Simulation summary

compound, functional, remark, vibrational entropy at room temperature [k_B per atom], ZPE [meV atom⁻¹]
"a-Se-In-S (16 at.% In and 11 at.% S, balance Se)", r²SCAN+rVV10, a learned potential made the glass, 5.12, 25.6
amorphous indium silicon oxide (In₀.₇₄Si₀.₂₆O₁.₆₃), r²SCAN+rVV10, a learned potential made the glass, 2.42, 72.8
a-Ni₅MoB₄, r²SCAN, a learned potential made the glass, 2.57, 60.6
"a-Se-Te-Sb-Ge (27 at.% Te, 22 at.% Sb and 20 at.% Ge, balance Se)", r²SCAN+rVV10, a learned potential made the glass, 5.47, 21.5
"a-Se-Ge-Si (36 at.% Ge and 14 at.% Si, balance Se)", r²SCAN+rVV10, a learned potential made the glass, 4.46, 32.1
amorphous Fe60Co28B6Zr6, r²SCAN, a learned potential made the glass, 3.46, 39.4
"a-N-Ta-Si (36 at.% Ta and 14 at.% Si, balance N)", r²SCAN, a learned potential made the glass, 2.45, 70.7
a-Hf₂₄.₆Lu₁₆.₄O₂₉.₅N₂₉.₅, r²SCAN+rVV10, a learned potential made the glass, 2.71, 63.3
a-Si₃₂.₅B₃.₆O₅₁.₁N₁₂.₈, r²SCAN+rVV10, a learned potential made the glass, 1.56, 109
a-(Hf₀.₆₆Si₀.₃₄)O₂, r²SCAN+rVV10, a learned potential made the glass, 2.21, 79.9
amorphous silicon boron yttrium oxide (Si₀.₃₇B₀.₃₄Y₀.₂₉O₁.₆₈₅), r²SCAN+rVV10, a learned potential made the glass, 1.84, 101
"a-Te-Ge-Se (37 at.% Ge and 13 at.% Se, balance Te)", r²SCAN+rVV10, a learned potential made the glass, 5.44, 21.9
amorphous Hf58Al42 oxide, r²SCAN+rVV10, a learned potential made the glass, 2.10, 76.4
"a-Se-Ge-Te (46 at.% Ge and 5 at.% Te, balance Se)", r²SCAN+rVV10, a learned potential made the glass, 4.88, 26.0
"a-Te-Ge-As-Se (24 at.% Ge, 10 at.% As and 8 at.% Se, balance Te)", r²SCAN+rVV10, a learned potential made the glass, 5.56, 21.5
a-Si₂₈.₇Al₁₃.₅O₁₈.₅N₃₉.₃, r²SCAN+rVV10, a learned potential made the glass, 1.35, 105